* Cs2Cr3ZrO12 (space group R32): r²SCAN volume of the conventional unit cell (hexagonal axes, 54 atoms) 948.2 Å³
* BaCd2P2 (space group C2/m): PET-MAD-S 1.6 (machine-learned potential) volume of the conventional unit cell 257.5 Å³, number of formula units Z 2
* TlAgMg2F6 (space group Fm-3m): r²SCAN volume of the conventional unit cell (Z = 4) 511.2 Å³
* Mn5Fe4Ni (space group P4/mmm): WC volume of the conventional unit cell 110.3 Å³, number of atoms in the cell 10, volume per atom 11.03 Å³
* SrAg5 (space group F-43m): r2SCAN+SOC volume of the conventional unit cell 500.0 Å³, number of atoms in the cell 24
* NiPSe (space group Pmn2_1): HISS volume of the conventional unit cell (6 atoms) 93.19 Å³, volume per atom 15.53 Å³
* Fe3Sn2 (space group R-3m): MACE-MPA-0 (machine-learned potential) volume of the conventional unit cell (hexagonal axes, Z = 6) 488.2 Å³, volume per atom 16.27 Å³
* Ag3TlGa2Se6 (space group I-4): PET-OMAD-S (machine-learned potential) volume of the conventional unit cell 1230 Å³, number of atoms in the cell 48
* Hf2ZrRh (space group P4/mmm): HSEsol+SOC volume of the conventional unit cell 77.16 Å³, number of atoms in the cell 4
* HfZr5MnZn5 (space group Imm2): SevenNet-0 (machine-learned potential) volume of the conventional unit cell (24 atoms) 438.6 Å³, volume per atom 18.28 Å³
* Mg4CaO5 (space group Immm): GGA-PBE volume of the conventional unit cell (Z = 2) 215.3 Å³
* CsH2S3 (space group P1): r2SCAN+rVV10 volume of the conventional unit cell (12 atoms) 305.0 Å³
* Sc2HfB6 (space group P6/mmm): r²SCAN volume of the conventional unit cell (9 atoms) 89.73 Å³
* GaAl3P2Bi2 (space group R3m): HSE03 volume of the conventional unit cell (hexagonal axes) 622.4 Å³, number of formula units Z 3, volume per atom 25.93 Å³
* BaSr2CdSb2O (space group I4mm): r²SCAN volume of the conventional unit cell (14 atoms) 429.2 Å³, volume per atom 30.66 Å³
* Co2AlSn (space group Cmcm): GGA-PBEsol volume of the conventional unit cell 209.5 Å³, number of atoms in the cell 16, volume per atom 13.10 Å³